## C$_{4}$H$_{10}$NO$_{5}$Re (#29)
r²SCAN+D3(BJ) results
unit-cell volume: 769.7 Å³
number of formula units Z: 4

## MoSn (P213)
PET-MAD-S 1.6 (machine-learned potential) results
unit-cell volume: 149.0 Å³
number of atoms in the cell: 8
volume per atom: 18.63 Å³

## Hf$_{2}$CGe (#160)
MACE-MPA-0 (machine-learned potential) results
unit-cell volume (hexagonal axes, Z = 3): 191.9 Å³

## Bi$_{2}$Li$_{8}$Po (#71)
DFT (r2SCAN) results
unit-cell volume (22 atoms): 455.2 Å³

## Zr3Ir2NiZnAl2 (Amm2)
DFT (r2SCAN) results
unit-cell volume: 300.2 Å³
number of atoms in the cell: 18
volume per atom: 16.68 Å³

## Au$_{3}$Zn (#221)
DFT (PBEsol) results
unit-cell volume (Z = 1): 65.03 Å³
volume per atom: 16.26 Å³

## HfZrO4 (Pc)
DFT (PBEsol) results
unit-cell volume (12 atoms): 133.2 Å³

## fcc Ir (#225)
PET-MAD-S 1.6 (machine-learned potential) results
unit-cell volume: 57.18 Å³
number of atoms in the cell: 4
volume per atom: 14.29 Å³

## Au$_{2}$Mn (#139)
PET-OMat-S (machine-learned potential) results
unit-cell volume (6 atoms): 101.3 Å³

## FeNd2O4 (I4/mmm, #139)
DFT (PBEsol) results
unit-cell volume: 179.9 Å³
number of formula units Z: 2

## AuLi$_{3}$N$_{4}$ (#164)
DFT (PBE) results
unit-cell volume: 89.76 Å³
number of formula units Z: 1

## InAlB$_{2}$N$_{4}$ (#8)
PET-MAD-S 1.6 (machine-learned potential) results
unit-cell volume: 160.1 Å³
number of formula units Z: 2

## Mo$_{3}$W$_{2}$N$_{5}$ (#187)
DFT (PBEsol) results
unit-cell volume: 99.72 Å³
number of atoms in the cell: 10
volume per atom: 9.972 Å³

## RuYF$_{6}$ (#148)
DFT (r2SCAN) results
unit-cell volume (hexagonal axes): 367.9 Å³
number of atoms in the cell: 24

## CuN$_{3}$ (#88)
DFT (LDA) results
unit-cell volume: 336.6 Å³
number of atoms in the cell: 32

## In$_{2}$Rb$_{2}$TeS$_{3}$ (#42)
r²SCAN+rVV10 results
unit-cell volume: 943.4 Å³
number of formula units Z: 4

## CoNi2InN (P4/mmm)
DFT (r2SCAN) results
unit-cell volume: 56.45 Å³
number of atoms in the cell: 5

## TiTaRe2 (Fm-3m)
DFT (r2SCAN) results
unit-cell volume (Z = 4): 249.6 Å³

## Ti$_{9}$Mg$_{6}$N$_{16}$ (#10)
DFT (r2SCAN) results
unit-cell volume (31 atoms): 312.8 Å³

## GaCuAg (#9)
DFT (PBEsol) results
unit-cell volume: 173.0 Å³
number of atoms in the cell: 12

## GaAuSeTe (#24)
DFT (LDA) results
unit-cell volume (Z = 4): 418.0 Å³

## zinc-blende ZnO
rigid-ion Morse (force field) results
unit-cell volume: 93.24 Å³
number of formula units Z: 4

## wurtzite MgTe (P63mc)
PET-OMAD-S (machine-learned potential) results
unit-cell volume: 133.3 Å³
number of atoms in the cell: 4

## Ru (#166)
BEEF-vdW results
unit-cell volume (hexagonal axes, 9 atoms): 125.4 Å³

## Ba3Hf3Sb2P4 (P-1)
hybrid DFT (HSE06) results
unit-cell volume (12 atoms): 323.4 Å³

## ZrTiV3Ir (R3m)
AM05 results
unit-cell volume (hexagonal axes): 275.7 Å³
number of formula units Z: 3

## Al$_{2}$La$_{3}$ (#71)
DFT (r2SCAN) results
unit-cell volume: 292.6 Å³
number of atoms in the cell: 10

## AlIn$_{3}$N$_{2}$As$_{2}$ (#25)
PET-MAD-S 1.6 (machine-learned potential) results
unit-cell volume: 158.1 Å³
number of atoms in the cell: 8
volume per atom: 19.77 Å³

## TaFeO$_{4}$ (#22)
hybrid DFT (HSE06) results
unit-cell volume (24 atoms): 295.7 Å³
volume per atom: 12.32 Å³

## LaCaN$_{4}$ (#123)
r²SCAN+rVV10 results
unit-cell volume (Z = 1): 82.02 Å³

## Sn$_{2}$GeSi$_{9}$ (#156)
HSE12 results
unit-cell volume (Z = 1): 268.3 Å³
volume per atom: 22.36 Å³

## Pt4Be3 (I4/mmm)
DFT (r2SCAN) results
unit-cell volume: 166.7 Å³
number of formula units Z: 2
volume per atom: 11.91 Å³